Q: What does r2SCAN with HSE06 band edges give for ZrCu5 on c-BN(110) (remark: this method failed its lab check)?
A: The electron barrier is 2.47 eV and the hole barrier is 3.31 eV.

Task: estimate the r2SCAN meta-GGA result for MgTi2FeIr2Ga2 in P-4m2.
Answer: quadrupole coupling size (Ti) 8.29 MHz, highest NQR line (Ti) 1.66 MHz, field gradient Vzz (Fe) -0.30 ×10²¹ V/m², field gradient's asymmetry (Fe) 0.00, field gradient Vzz (Ga) -0.51 ×10²¹ V/m² and field gradient's asymmetry (Ga) 0.23

Q: What does rVV10 give for Sc4SeS2 in R-3m?
A: The formation energy is -1.6 eV per atom.

Task: estimate the r2SCAN meta-GGA result for YbPd2Pt in P4/mmm (remark: doubtful).
Answer: formation energy -0.8 eV per atom

Task: estimate the r2SCAN+U result for Hg2Ni2SF6 in Fd-3m.
Answer: magnetic moment 0.0 μB per atom

Task: estimate the r2SCAN+rVV10 result for Rb4HClBr2 in P2/m.
Answer: formation energy -1.7 eV per atom

Q: What does r2SCAN with HSE06 band edges give for N on O's site in NaBa3TaO6 in R-3c (in the growth that favours it most) (remark: further charges may be stable)?
A: The formation energy with Fermi level in mid gap is 1.57 eV.

Task: estimate the r2SCAN+SOC result for electrons in PrOI in P4/nmm.
Answer: Seebeck coefficient at 900 K (doping 1e+18 per cm³) -776 μV/K, Seebeck coefficient at 900 K (doping 1e+19 per cm³) -578 μV/K, Seebeck coefficient at 900 K (doping 1e+20 per cm³) -380 μV/K and Seebeck coefficient at 900 K (doping 1e+21 per cm³) -188 μV/K

Task: estimate the HSE06 hybrid DFT result for FeRh4Ge3 in P4/mmm.
Answer: formation energy -0.5 eV per atom

Task: estimate the r2SCAN meta-GGA result for HoRu2Ge2 in I4/mmm.
Answer: unscreened plasma energy of free electrons 4.37 eV, least unscreened plasma energy over polarisations 3.81 eV, lowest plasmon 15.61 eV, sunlight absorbed by an opaque piece 50 %, daylight through a 10 nm film 30 % and width of hyperbolic range 0.00 eV

Task: estimate the r2SCAN meta-GGA result for HfZrCo2 in Fm-3m.
Answer: states at Fermi level with spin-orbit coupling 0.47 per eV per atom and cohesive energy with spin-orbit coupling 5.58 eV/atom

Task: estimate the r2SCAN meta-GGA result for Ba2AgC in P-1.
Answer: density 4.67 g/cm³, energy above competing phases 62 meV/atom, cohesive energy 3.77 eV/atom and states at Fermi level 1.04 per eV per atom

Q: What does LAK give for YGa3 in Pm-3m (-3% biaxial strain parallel to (001), zero out-of-plane strain) (remark: doubtful)?
A: The mean Fermi velocity is 7.230 10⁵ m/s.

Task: estimate the r2SCAN meta-GGA result for MgZr3P4 in P2/c.
Answer: reflectance (450 nm) 35 %, reflectance (550 nm) 40 %, reflectance (633 nm) 39 % and reflectance (650 nm) 39 %

Task: estimate the r2SCAN meta-GGA result for CuNi3Pd2Te8 in R3m.
Answer: volume 23 Å³ per atom

Task: estimate the r2SCAN+rVV10 result for K2SiC23N(PF6)F6 in Pm.
Answer: density 2.29 g/cm³, energy above competing phases 34 meV/atom and cohesive energy 6.32 eV/atom

Q: What does r2SCAN+D4 give for Mg2Cd3S5 in R3m (pressure: 0.5 GPa)?
A: The mean electronic relative permittivity is 4.707, the long-wavelength refractive index (mean over directions) is 2.170 and the birefringence (extraordinary less ordinary index) is -0.013.

Task: estimate the r2SCAN meta-GGA result for ZrTiTe in Pnma.
Answer: mean Bader basin volume (Zr) 17.8 Å³, mean Bader basin volume (Ti) 13.8 Å³ and mean Bader basin volume (Te) 29.2 Å³

Q: What does r2SCAN meta-GGA give for Dy2Ga2Al in C2/m?
A: The elongation of the equilibrium shape is 1.06, the flatness of the equilibrium shape is 1.145, the share of the equilibrium shape on its main form of face is 22 %, the mean surface energy of the equilibrium shape is 1.20 J/m², the formation energy of a 5 nm particle is -0.492 eV per atom and the sphericity of the equilibrium shape is 0.94.

Task: estimate the r2SCAN with HSE06 band edges result for Zn vacancy in defect chalcopyrite ZnGa2S4 in I-4 (in the growth that favours it most) (remark: further charges may be stable).
Answer: formation energy with Fermi level in mid gap 0.95 eV

Task: estimate the GGA-PBEsol result for HfCu3 in Pm-3m (using the VCu3 cell parameters) (remark: without LO-TO splitting).
Answer: highest zone-center phonon 246 cm⁻¹

Q: What does r2SCAN meta-GGA give for Ba2Zn4Ge3Si in P-4m2?
A: The electrons per atom (filled shells, Ge 4p) is 3.9, the band centre from the Fermi level (filled shells, Ge 4p) is -2.48 eV, the electrons per atom (filled shells, Si 3p) is 3.4 and the band centre from the Fermi level (filled shells, Si 3p) is -2.75 eV.

Task: estimate the r2SCAN+rVV10 with HSE06 band edges result for Eu on Na's site in K6Na3GaSb4 in P63/mmc (in the growth that favours it most).
Answer: formation energy with Fermi level in mid gap 0.33 eV

Task: estimate the r2SCAN meta-GGA result for laurionite-type strontium hydroxide iodide.
Answer: mean on site force constant (Sr) 95 N/m, mean on site force constant (O) 342 N/m, mean on site force constant (H) 277 N/m and mean on site force constant (I) 33 N/m